DFT results

compound  space group  functional  result
KLi2AuO2 (potassium lithium gold oxide)  I4mm  DFT (PBE)  volume of the unit cell (Z = 2) 178.4 Å³; volume per atom 14.86 Å³
copper aluminum disulfide (CuAlS2)  P3m1  r2SCAN meta-GGA  unit cell volume 74.13 Å³; number of atoms in the cell 4
PbSiO4  Cmmm  N12  unit-cell volume 127.3 Å³; number of formula units Z 2
AgCu2Al  P3m1  PW91  cell volume V 170.4 Å³; number of formula units Z 3
BaAgSn3  I4mm  vdW-DF  unit-cell volume 320.3 Å³; number of atoms in the cell 10
Ba4Mg2PtAuSn4  Imm2  PET-OMat-S (machine-learned potential)  conventional cell volume (24 atoms) 805.3 Å³
Y2AsPO8  I-4m2  DFT (PBEsol)  volume of the conventional unit cell 300.0 Å³; number of formula units Z 2
LaRh2Ge2 (lanthanum rhodium germanide)  I4/mmm  DFT (PBEsol)  unit cell volume 181.9 Å³; number of atoms in the cell 10; volume per atom 18.19 Å³
intermetallic MoPt2  Immm  r2SCAN meta-GGA  cell volume 90.66 Å³; number of atoms in the cell 6
AgFeInF6  P321  PBE+U  unit cell volume 403.4 Å³; number of atoms in the cell 27
Ga4NP3  P3m1  DFT (PBEsol)  unit cell volume 142.6 Å³; number of atoms in the cell 8
Mg2Co3As (magnesium cobalt arsenide)  R-3m  r2SCAN meta-GGA  conventional cell volume (hexagonal axes, Z = 3) 241.6 Å³; volume per atom 13.42 Å³
intermetallic TiPd2Cd  P4/mmm  PET-OMat-S (machine-learned potential)  volume of the unit cell (4 atoms) 66.98 Å³
Na3Ba2Th3F18  Im-3m  r2SCAN+rVV10  volume of the conventional unit cell 1546 Å³; number of atoms in the cell 104
BaAuAl2Ge  I4mm  HSE06 hybrid DFT  cell volume V 223.3 Å³; number of formula units Z 2
Ta3Mn3Ir3Al2Tl  Imm2  r2SCAN+rVV10  volume of the unit cell 348.6 Å³; number of atoms in the cell 24